Calculated properties

According to N12, Mg4GeTeSe4 (I4/m, tetragonal) has a volume of the unit cell of 427.3 Å³, a number of atoms in the cell of 20 and a volume per atom of 21.37 Å³.
According to vdW-DF2, Na2Be4(B2O5)(BO3)2 (P1, triclinic) has a volume of the unit cell (Z = 8) of 1678 Å³.
According to r2SCAN meta-GGA, Zr2Co3Ni (R-3m) has a volume of the unit cell (hexagonal axes, Z = 3) of 241.7 Å³.
According to r2SCAN meta-GGA, LaNiAsN (P4/nmm) has a volume of the unit cell (8 atoms) of 127.6 Å³.
According to r2SCAN meta-GGA, Zn2SnSiP4 (I-4, tetragonal) has a volume of the unit cell of 331.2 Å³ and a number of formula units Z of 2.
At the r2SCAN meta-GGA level, Mg2Pd3As2 (C2/m) shows a volume of the unit cell of 237.2 Å³ and a number of formula units Z of 2.
According to PBE+U, SnV4O12 (tin vanadium oxide) (C2, monoclinic) has a volume of the unit cell (Z = 2) of 537.2 Å³.
At the SevenNet-0 (machine-learned potential) level, Ag2PdPbO4 (silver palladium lead oxide) (I-4m2, tetragonal) shows a volume of the unit cell (Z = 2) of 228.6 Å³ and a volume per atom of 14.29 Å³.
According to r²SCAN+rVV10, IrSF (Pmn2_1, orthorhombic) has a volume of the unit cell (6 atoms) of 87.84 Å³.
According to DFT (PBEsol), the Mn-Fe-Pt-Pd compound MnFePtPd (Pmmm, orthorhombic) has a volume of the unit cell (4 atoms) of 54.03 Å³.
According to DFT-LDA, CaZrO3 (calcium zirconium oxide) (R3c, rhombohedral) has a volume of the unit cell (hexagonal axes) of 381.2 Å³ and a number of formula units Z of 6.
At the MACE-MPA-0 (machine-learned potential) level, TiNb3C3 (R3m) shows a volume of the unit cell (hexagonal axes, 21 atoms) of 259.1 Å³ and a volume per atom of 12.34 Å³.